DFT results

* gold bismuth chloride (AuBiCl4) (#65): rev-vdW-DF2 unit cell volume (12 atoms) 345.5 Å³